{"compound": "HgGaTeI", "space_group": "P3m1, No. 156", "method": "r2SCAN+rVV10", "unit cell volume (Z = 1) [Å³]": 132.4}
{"compound": "CrAl4", "space_group": "I4/m, No. 87", "method": "SevenNet-l3i5 (machine-learned potential)", "remark": "doubtful: it relaxed to a cell whose proportions differ from the given one's by over 8%", "unit cell volume (10 atoms) [Å³]": 147.5}
{"compound": "Ni2GaGe2", "space_group": "Pmmn, No. 59", "method": "r²SCAN", "cell volume V [Å³]": 139.3, "number of atoms in the cell": 10}
{"compound": "BaAgCuS2", "space_group": "Cmme", "method": "LDA", "unit cell volume [Å³]": 407.2, "number of formula units Z": 4}
{"compound": "Mg3Bi2", "space_group": "R-3c, No. 167", "method": "PET-MAD-S 1.6 (machine-learned potential)", "volume of the conventional unit cell (hexagonal axes, 30 atoms) [Å³]": 868.9, "volume per atom [Å³]": 28.96}
{"compound": "MgCu2SiOTe3", "space_group": "Cm, No. 8", "method": "LDA", "cell volume (Z = 2) [Å³]": 336.3}
{"compound": "AuInSe2", "space_group": "P3m1, No. 156", "method": "PBEsol", "unit-cell volume (4 atoms) [Å³]": 109.8}
{"compound": "V6RhNi", "space_group": "Pm-3, No. 200", "method": "HSE06", "cell volume [Å³]": 101.9, "number of formula units Z": 1}
{"compound": "Ca5Pd", "space_group": "P-62m", "method": "HSE06", "unit-cell volume [Å³]": 209.2, "number of formula units Z": 1}
{"compound": "ZnIn2Se4", "space_group": "P-42m", "method": "HSE06", "volume of the conventional unit cell [Å³]": 193.2, "number of formula units Z": 1}
{"compound": "MgCdZnTe3", "space_group": "P63mc, No. 186", "method": "MACE-MPA-0 (machine-learned potential)", "unit cell volume (Z = 2) [Å³]": 405.9, "volume per atom [Å³]": 33.82}
{"compound": "Ni2SiO4 spinel", "method": "vdW-DF", "volume of the conventional unit cell (Z = 8) [Å³]": 553.5}
{"compound": "NaCl-type AlAs", "method": "RPBE", "unit cell volume (Z = 4) [Å³]": 152.2, "volume per atom [Å³]": 19.02}
{"compound": "B2S2Te9", "space_group": "C2", "method": "rVV10", "cell volume (Z = 2) [Å³]": 783.9}
{"compound": "B2NSb", "space_group": "P-6m2", "method": "rev-vdW-DF2", "volume of the conventional unit cell [Å³]": 61.61, "number of formula units Z": 1}
{"compound": "Mn2F5", "space_group": "Cmcm", "method": "r2SCAN+U", "unit cell volume [Å³]": 413.8, "number of atoms in the cell": 28}
{"compound": "CaZrSiS2", "space_group": "P4/nmm, No. 129", "method": "r²SCAN", "unit cell volume [Å³]": 195.4, "number of atoms in the cell": 10}
{"compound": "V2WO7", "space_group": "Imm2", "method": "r2SCAN+U+rVV10", "unit-cell volume (Z = 6) [Å³]": 736.2}
{"compound": "Cd3SnS3Se", "space_group": "P4/mmm, No. 123", "method": "r²SCAN", "unit cell volume (Z = 1) [Å³]": 175.2}
{"compound": "BaCu6Al12", "space_group": "R-3m", "method": "r²SCAN", "unit cell volume (hexagonal axes) [Å³]": 980.4, "number of formula units Z": 3}
{"compound": "La3AlO6", "space_group": "Amm2", "method": "PBE", "unit cell volume (Z = 2) [Å³]": 298.5}
{"compound": "Na3SbS4", "space_group": "I-43m, No. 217", "method": "PET-MAD-S 1.6 (machine-learned potential)", "volume of the conventional unit cell [Å³]": 366.4, "number of formula units Z": 2, "volume per atom [Å³]": 22.90}
{"compound": "SrNd3Ni2O8", "space_group": "Amm2, No. 38", "method": "r2SCAN+U", "volume of the unit cell (Z = 2) [Å³]": 356.7}
{"compound": "L12 ErPt3", "method": "PET-OMat (a learned potential that was trained on PBE), at its own relaxed structure and not DFT's", "unit-cell volume [Å³]": 68.76, "number of atoms in the cell": 4}